{"compound": "NbI4", "space_group": "C2/m", "method": "HSE06 hybrid DFT", "computed least direct gap [eV]": 0.99}
{"compound": "orthorhombic ZnSb", "space_group": "Pbca, #61", "method": "HSE06 hybrid DFT", "computed least direct gap [eV]": 0.95}
{"compound": "KLaF4 (potassium lanthanum fluoride)", "space_group": "P21/m, #11", "method": "r2SCANh", "computed least direct gap [eV]": 8.74, "density [g/cm³]": 4.42, "energy above competing phases [meV/atom]": 23}
{"compound": "MgNiF5 (magnesium nickel fluoride)", "space_group": "P-1, #2", "method": "r2SCAN+U", "computed least direct gap [eV]": 1.66}
{"compound": "RbHBrF", "space_group": "Ima2, #46", "method": "HSE06 hybrid DFT", "computed least direct gap [eV]": 5.54}
{"compound": "BaIn2Te4 (barium indium telluride)", "space_group": "Cccm, #66", "method": "HSE06 hybrid DFT", "computed least direct gap [eV]": 1.88}
{"compound": "Mg2SnSe4 (magnesium tin selenide)", "space_group": "I-4, #82", "method": "HSEsol", "computed least direct gap [eV]": 2.32, "density [g/cm³]": 4.21, "energy above competing phases [meV/atom]": 53}
{"compound": "Tl2Au2ThTe4 (thallium gold thorium telluride)", "space_group": "C2/m, #12", "method": "r2SCAN+rVV10", "computed least direct gap [eV]": 0.62}